| crystal | symmetry | case | functional | result |
|---|---|---|---|---|
| η-Nb3Fe3N | - | double counting: fixed, bands: pbesol, kelvin: 600 | PBEsol+DMFT at 600 K with a fixed double counting, paramagnetic | Eg (DMFT, paramagnetic) 0.0 eV; m*/m_DFT from DMFT 1.80; γ_DMFT per f.u. 28.2 mJ/(mol K²); largest long-lived local moment of the paramagnet along a single axis from dynamical mean-field theory 1.03 μ_B; largest equal-time local moment ⟨m_z²⟩^(1/2) from dynamical mean-field theory (DMFT) 2.10 μ_B |
| ScNi3H | Pm-3m, no. 221 | double counting: fixed, bands: r2scan, kelvin: 600 | r²SCAN+DMFT at 600 K with a fixed double counting, paramagnetic | Eg (DMFT, paramagnetic) 0.0 eV; m*/m_DFT from DMFT 1.11; largest long-lived local moment of the paramagnet along a single axis from dynamical mean-field theory 0.00 μ_B; largest equal-time local moment ⟨m_z²⟩^(1/2) from dynamical mean-field theory (DMFT) 0.96 μ_B |
| Th2TcCo3 | C2/m, no. 12 | double counting: fixed, kelvin: 600 | PBEsol+DMFT at 600 K with a fixed double counting, paramagnetic | Eg (DMFT, paramagnetic) 0.0 eV; m*/m_DFT from DMFT 1.60; γ_DMFT per f.u. 47.9 mJ/(mol K²); largest long-lived local moment of the paramagnet along a single axis from dynamical mean-field theory 0.50 μ_B; largest equal-time local moment ⟨m_z²⟩^(1/2) from dynamical mean-field theory (DMFT) 1.75 μ_B |
| HfNbFe4 | F-43m, no. 216 | double counting: fixed, bands: r2scan, kelvin: 600 | r²SCAN+DMFT at 600 K with a fixed double counting, paramagnetic | Eg (DMFT, paramagnetic) 0.0 eV; largest long-lived local moment of the paramagnet along a single axis from dynamical mean-field theory 0.71 μ_B; largest equal-time local moment ⟨m_z²⟩^(1/2) from dynamical mean-field theory (DMFT) 1.94 μ_B |
| Nb5Co3 | P4/mmm | double counting: fixed, bands: pbesol, kelvin: 600 | PBEsol+DMFT at 600 K with a fixed double counting, paramagnetic | Eg (DMFT, paramagnetic) 0.0 eV; m*/m_DFT from DMFT 2.17; γ_DMFT per f.u. 68.9 mJ/(mol K²); largest long-lived local moment of the paramagnet along a single axis from dynamical mean-field theory 0.98 μ_B; largest equal-time local moment ⟨m_z²⟩^(1/2) from dynamical mean-field theory (DMFT) 1.77 μ_B |
| Cu2TiTe3 | C2/m, no. 12 | - | PBEsol+DMFT at 600 K with a fixed double counting, paramagnetic | Eg (DMFT, paramagnetic) 0.0 eV; m*/m_DFT from DMFT 1.15; γ_DMFT per f.u. 1.7 mJ/(mol K²); largest equal-time local moment ⟨m_z²⟩^(1/2) from dynamical mean-field theory (DMFT) 1.60 μ_B; largest long-lived local moment of the paramagnet along a single axis from dynamical mean-field theory 0.08 μ_B |
| Ca3Pd2Zn9 | Immm, no. 71 | - | r²SCAN+DMFT at 600 K with a fixed double counting, paramagnetic | Eg (DMFT, paramagnetic) 0.0 eV; m*/m_DFT from DMFT 1.00; largest equal-time local moment ⟨m_z²⟩^(1/2) from dynamical mean-field theory (DMFT) 0.44 μ_B; largest long-lived local moment of the paramagnet along a single axis from dynamical mean-field theory 0.01 μ_B |
| Ba3Nb2Mo2O12 | C2/c, no. 15 | double counting: following, bands: r2scan, kelvin: 600 | r²SCAN+DMFT at 600 K, paramagnetic | Eg (DMFT, paramagnetic) 0.0 eV; largest long-lived local moment of the paramagnet along a single axis from dynamical mean-field theory 0.91 μ_B; largest equal-time local moment ⟨m_z²⟩^(1/2) from dynamical mean-field theory (DMFT) 1.85 μ_B |
| SrCa2Fe6As6 | C2/m, no. 12 | - | r²SCAN+DMFT at 600 K with a fixed double counting, paramagnetic | Eg (DMFT, paramagnetic) 0.0 eV; largest equal-time local moment ⟨m_z²⟩^(1/2) from dynamical mean-field theory (DMFT) 2.15 μ_B; largest long-lived local moment of the paramagnet along a single axis from dynamical mean-field theory 1.21 μ_B |
| Cr4CoAl3 | P4/mmm, no. 123 | double counting: fixed, bands: r2scan, kelvin: 600 | r²SCAN+DMFT at 600 K with a fixed double counting, paramagnetic | Eg (DMFT, paramagnetic) 0.0 eV; m*/m_DFT from DMFT 1.41; γ_DMFT per f.u. 20.7 mJ/(mol K²); largest long-lived local moment of the paramagnet along a single axis from dynamical mean-field theory 0.35 μ_B; largest equal-time local moment ⟨m_z²⟩^(1/2) from dynamical mean-field theory (DMFT) 1.98 μ_B |
| Co6Pd3C | P63/mmc | double counting: fixed, bands: r2scan, kelvin: 600 | r²SCAN+DMFT at 600 K with a fixed double counting, paramagnetic | Eg (DMFT, paramagnetic) 0.0 eV; largest long-lived local moment of the paramagnet along a single axis from dynamical mean-field theory 1.00 μ_B; largest equal-time local moment ⟨m_z²⟩^(1/2) from dynamical mean-field theory (DMFT) 1.68 μ_B |
| Fe3NiP2 | P-62m, no. 189 | double counting: fixed, bands: r2scan, kelvin: 300 | r²SCAN+DMFT at 300 K with a fixed double counting, paramagnetic | Eg (DMFT, paramagnetic) 0.0 eV; largest long-lived local moment of the paramagnet along a single axis from dynamical mean-field theory 0.78 μ_B; largest equal-time local moment ⟨m_z²⟩^(1/2) from dynamical mean-field theory (DMFT) 1.93 μ_B |
| Ti3Fe3GaSi2 | P-62m | double counting: fixed, bands: pbesol, kelvin: 600 | PBEsol+DMFT at 600 K with a fixed double counting, paramagnetic | Eg (DMFT, paramagnetic) 0.0 eV; m*/m_DFT from DMFT 2.23; γ_DMFT per f.u. 59.3 mJ/(mol K²); largest long-lived local moment of the paramagnet along a single axis from dynamical mean-field theory 0.84 μ_B; largest equal-time local moment ⟨m_z²⟩^(1/2) from dynamical mean-field theory (DMFT) 1.92 μ_B |
| Li3Pd2Ga4 | P-3m1, no. 164 | - | r²SCAN+DMFT at 600 K with a fixed double counting, paramagnetic | Eg (DMFT, paramagnetic) 0.0 eV; m*/m_DFT from DMFT 1.01; γ_DMFT per f.u. 5.2 mJ/(mol K²); largest equal-time local moment ⟨m_z²⟩^(1/2) from dynamical mean-field theory (DMFT) 0.72 μ_B; largest long-lived local moment of the paramagnet along a single axis from dynamical mean-field theory 0.02 μ_B |
| ZrTi2Ga4 | I4/mmm | - | PBEsol+DMFT at 600 K with a fixed double counting, paramagnetic | Eg (DMFT, paramagnetic) 0.0 eV; m*/m_DFT from DMFT 1.20; γ_DMFT per f.u. 14.3 mJ/(mol K²); DMFT instantaneous local magnetic moment 1.655 μ_B; local magnetic moment at long times in dynamical mean-field theory 0.23 μ_B |
| Ca2TaCrC2N2 | P6_3/mmc, no. 194 | double counting: fixed, bands: r2scan, kelvin: 600 | r²SCAN+DMFT at 600 K with a fixed double counting, paramagnetic | Eg (DMFT, paramagnetic) 0.0 eV; m*/m_DFT from DMFT 1.47; γ_DMFT per f.u. 11.3 mJ/(mol K²); largest long-lived local moment of the paramagnet along a single axis from dynamical mean-field theory 0.52 μ_B; largest equal-time local moment ⟨m_z²⟩^(1/2) from dynamical mean-field theory (DMFT) 1.92 μ_B |